Calculated properties

orthorhombic bismuth tantalate, hydrogen interstitial, at the allowed chemical potentials that minimize its formation energy by r²SCAN with HSE06 band edges → formation energy (EF = Eg/2) 0.15 eV
Tb0.5Lu0.5VO4 (space group #141), random substitutional alloy by HSE06 (remark: 4f levels left out) → Ec(k ≈ (0, 0, 0.2)) − E_VBM 4.64 eV
Co2Pd4As3 (space group #38) by r2SCAN → average QTAIM charge of Co 0.22 e, average QTAIM charge of Pd -0.05 e, average QTAIM charge of As -0.08 e
Fe2V2O7 (space group #12) by HSE06 → calculated electronic band gap 1.33 eV
rock-salt potassium chloride (space group #225) by r²SCAN+rVV10 → average atomic basin volume of potassium from Bader analysis 21.3 Å^3, average atomic basin volume of chlorine from Bader analysis 39.3 Å^3
cubic HfMo2(111)/tetragonal GeO2(101) stack by r²SCAN+rVV10 → closest atomic contact across the interface 1.98 Å
ScPt6Cu (space group P4/mmm) by r2SCAN → resistivity × MFP, worst axis 8.27 ×10⁻¹⁶ Ω m²
LiPbPuO5 (space group #15) by r2SCAN → energy separation to the next valence band of the same spin 0.20 eV
Zr5Pb3As (space group #193) by r2SCAN → Zr-4d N(EF) per eV per Zr atom 0.67, Pb-6s N(EF) per eV per Pb atom 0.005, Pb-6p N(EF) per eV per Pb atom 0.085, As-4s N(EF) per eV per As atom 0.005, As-4p N(EF) per eV per As atom 0.19
Sn(NH2)2F2 (space group C2/m) by r²SCAN+rVV10 → vibrational Helmholtz energy A_vib at 50 K 181 meV/atom, vibrational Helmholtz energy A_vib at 100 K 180 meV/atom, vibrational Helmholtz energy A_vib at 200 K 173 meV/atom, vibrational Helmholtz energy A_vib at 298 K 161 meV/atom, vibrational Helmholtz energy A_vib at 600 K 100 meV/atom, vibrational Helmholtz energy A_vib at 1000 K -24 meV/atom
tetragonal TbPO4(100)/cubic Ge(111) stack by r²SCAN+rVV10 → separation work 0.682 J/m², closest atomic contact across the interface 2.02 Å, interface dipole -0.197 eV
Pt2HfGe (space group #63) by r2SCAN → Ge NQCC (absolute value) 1.11 MHz, highest ν_NQR(Ge) 0.182 MHz
MgBe2ZnSe4 (space group P-42m) by PBEsol → CBM effective mass 0.21 m_0
ThCoSn (space group P-62m), (10-10) surface, ending in half a plane of ThCoSn over Sn by r2SCAN → scalar surface stress ½ Tr f (positive if tensile) 1.5 N/m
ThOBr (space group #166) by r²SCAN+rVV10 → energy above hull (E_hull) 6 meV/atom, cohesion energy 6.52 eV/atom, calculated density 7.67 g cm⁻³, ΔEf with SOC -2.952 eV/atom
ZrCuAuAl (space group #186) by r2SCAN → λ at the reflectance dip 650 nm, reflectance R(λ_dip) 47 %
W2SiC (space group #44) by r2SCAN → electronic DOS in a window of about ±0.4 eV centered on the Fermi energy 0.263 states/eV per atom, highest Gamma-point phonon wavenumber of the calculated cell 608.4 1/cm, formation energy referenced to the P-6m2 phases of WC and WSi 419.2 meV/atom
Li2FeSiO4 (space group P21/c), at 300 K by r²SCAN+U → lattice thermal conductivity κL of an individual 100 nm crystallite along the a axis 5.9 W/(m·K), b-axis lattice thermal conductivity of a single 100 nm grain 4.2 W/(m·K), grain-interior phonon thermal conductivity parallel to c at 100 nm grain size 3.6 W/(m·K)
SnTaNbSO5 (space group Cm) by PBEsol → CBM effective mass 0.95 m_0
TiCo2Al (space group #225), lattice parameters set to TiAg2Al values by PBEsol → electronic DOS in a window of about ±0.2 eV centered on the Fermi energy 0.572 states/eV per atom, mean magnitude of the group velocity on the Fermi surface 3.039 10⁵ m/s, spin polarisation of the electronic states near the Fermi level 42.02 %, largest on-site spin moment 0.856 μ_B
LiBC2O4F2·2H2O (space group P21/c) by r²SCAN+rVV10 → energy above hull (E_hull) 56 meV/atom, cohesion energy 4.90 eV/atom, calculated density 1.98 g cm⁻³
MgAg2HfTe4 (space group #121) by PBEsol → V/N 32.3 Å³ per atom
Sr3LaWN5 (space group #14) by r2SCAN → calculated density 5.97 g cm⁻³, energy above the convex hull of competing phases 45 meV/atom
CeCBr (space group #12) by r²SCAN+rVV10 → distance between nearest carbon atoms 1.34 Å, Ce–C nearest-neighbor distance 2.39 Å, Ce–Br nearest-neighbor distance 3.01 Å